Simulation summary

[r2SCAN] ScZr5 in Cmmm: energy above hull = 84 meV/atom, cohesive energy = 5.35 eV/atom, states at Fermi level = 1.49 per eV per atom, unenhanced Sommerfeld coefficient = 21.06 mJ/(mol K²), density = 5.93 g/cm³
[r2SCAN+rVV10] Rb4TlBr6 in P4/mnc: energy above hull = 29 meV/atom, cohesive energy = 2.95 eV/atom, states at Fermi level = 0.13 per eV per atom, unenhanced Sommerfeld coefficient = 3.5 mJ/(mol K²), density = 4.50 g/cm³, formation energy with spin-orbit coupling = -1.618 eV/atom